DFT results

r2SCAN+rVV10, harmonic predicts that Ag2CdGeTe2Se2 (C2) has a zero-point energy (r2SCAN) of 21.8 meV atom⁻¹ and a r2SCAN phonon entropy Sph(298 K) of 364.8 J/(mol K). PBEsol+DMFT gives rhombohedral titanium diselenide (TiSe2) (R3m, No. 160) (P = 0.5 GPa) a coefficient of the T-linear term in the electronic heat capacity of 2.049 mJ/(mol K²).